First-principles data

With r²SCAN+U, we obtain for CuO₆Sr₂Ta (space group No. 12) a volume of the unit cell of 487.6 Å³ and a number of atoms in the cell of 40. Calculations on InAlB2N4 (space group I-42m) with LDA yield a volume of the unit cell of 139.9 Å³, a number of formula units Z of 2 and a volume per atom of 8.747 Å³. Calculations on F₅SrTi (space group No. 15) with r2SCAN yield a unit cell volume (Z = 4) of 462.5 Å³ and a volume per atom of 16.52 Å³. With SevenNet-l3i5 (machine-learned potential), we obtain for L12 AgPt₃ a unit cell volume of 64.39 Å³ and a number of formula units Z of 1. With r²SCAN+rVV10, we obtain for C₁₃H₁₈N₂O₄ (space group No. 2) a cell volume of 664.5 Å³ and a number of formula units Z of 2. With r2SCAN, we obtain for Pd₅Zn (space group No. 12) a volume of the conventional unit cell (12 atoms) of 175.7 Å³. With r2SCAN, we obtain for Fe₃O₈Sr₂ (space group No. 2) a cell volume V of 160.8 Å³, a number of atoms in the cell of 13 and a volume per atom of 12.37 Å³. With SevenNet-l3i5 (machine-learned potential), we obtain for AgCl₆Cs₂Y (space group No. 225) a volume of the unit cell of 1282 Å³ and a number of formula units Z of 4. With PBE, we obtain for Al₂NP (space group No. 156) a unit-cell volume of 61.00 Å³, a number of atoms in the cell of 4 and a volume per atom of 15.25 Å³. With r2SCAN, we obtain for HfNiZr₂ (space group No. 63) a cell volume of 314.1 Å³ and a number of formula units Z of 4. With r²SCAN+rVV10, we obtain for ordered ZnSe₀.₅S₀.₅ (space group No. 33) a unit cell volume of 333.6 Å³ and a number of atoms in the cell of 16. Calculations on InPtZr (space group No. 216) with r2SCAN yield a volume of the unit cell (Z = 4) of 263.4 Å³. Calculations on I₂IrLa₂ (space group No. 164) with r2SCAN yield a cell volume of 180.3 Å³ and a number of formula units Z of 1. With r2SCAN, we obtain for Ba₃In₂Pd₇ (space group No. 12) a unit cell volume of 525.7 Å³ and a number of formula units Z of 2. Calculations on MnCoIn (space group F-43m) with PBEsol yield a cell volume V (12 atoms) of 208.7 Å³ and a volume per atom of 17.39 Å³. Calculations on W2MoS4Se2 (space group P3m1) with PBE+D3(BJ) yield a unit cell volume of 163.0 Å³ and a number of atoms in the cell of 9. With B3LYP, we obtain for ureyite (CrNaO₆Si₂) a volume of the conventional unit cell (40 atoms) of 430.8 Å³. With HISS, we obtain for AsGaNi₅ (space group No. 123) a unit cell volume (Z = 1) of 81.66 Å³ and a volume per atom of 11.66 Å³. Calculations on Ca₃ClPS₂Zn (space group No. 71) with SevenNet-0 (machine-learned potential) yield a unit cell volume (16 atoms) of 370.4 Å³ and a volume per atom of 23.15 Å³. With GFN1-xTB (tight binding), we obtain for AlAsGaP (space group No. 25) a unit cell volume of 88.82 Å³, a number of formula units Z of 1 and a volume per atom of 22.21 Å³. Calculations on ordered KTa₀.₅Nb₀.₅O₃ (space group No. 99) with r2SCAN yield a volume of the conventional unit cell (10 atoms) of 128.3 Å³ and a volume per atom of 12.83 Å³. With r2SCAN, we obtain for O₁₂Sb₆V (space group No. 148) a unit-cell volume (hexagonal axes) of 860.7 Å³ and a number of atoms in the cell of 57. Calculations on Pd2ZrAl (space group R-3m) with r2SCAN yield a volume of the unit cell (hexagonal axes, Z = 3) of 199.4 Å³. Calculations on C₄HfOZr₄ (space group No. 139) with r2SCAN yield a unit cell volume of 255.9 Å³, a number of formula units Z of 2 and a volume per atom of 12.80 Å³.